Simulation summary

[r2SCAN+rVV10] CoCrS2 (space group No. 115): average self-force constant of Co = 146 N/m, average self-force constant of Cr = 219 N/m, average self-force constant of S = 148 N/m